Calculated properties

1. InSb, Sn replacing In (SnIn), optimal growth conditions for forming the defect: r²SCAN+rVV10 with HSE06 band edges (remark: further charges may be stable) formation energy at the VBM for charge state +1 -0.13 eV, formation energy at the VBM for charge state 0 0.23 eV
2. tetragonal MnRuO₄ [I4₁md]: r²SCAN+U bulk modulus 201 GPa
3. tetragonal Sr₄SbAs [P4/mmm]: AM05 average volume per atom 35 Å³/atom
4. rhombohedral Ge₄Se₃S [R3m]: r²SCAN+rVV10 modulus of rigidity 26 GPa, Young's modulus (Y) 64 GPa
5. triclinic K₄BiPu₃O₁₂ [P1̄]: r²SCAN+U magnetization M 0.0 μB per atom
6. hexagonal TmCo₄B [P6/mmm]: DFT (r2SCAN) intraband plasma frequency 3.40 eV, rms Fermi velocity ⟨v_F²⟩^(1/2) 3.06 ×10⁵ m/s, ρλ 15.6 ×10⁻¹⁶ Ω m², min. plasma freq. 2.95 eV, plasma frequency along the direction where it is highest 4.16 eV, ρ0λ along the best axis 13.9 ×10⁻¹⁶ Ω m²
7. orthorhombic NaGaCl₄ [P2₁2₁2₁], electrons as charge carriers: HSE06 + spin-orbit coupling (PF/τ)_max (300 K) 2.9 ×10¹⁰ W/(m K² s), (PF/τ)_max (600 K) 7.6 ×10¹⁰ W/(m K² s), (PF/τ)_max (900 K) 13 ×10¹⁰ W/(m K² s)
8. BaAl2Te4 [P4/nbm]: r²SCAN + spin-orbit coupling Seebeck coefficient at zero doping and T = 900 K -510 μV/K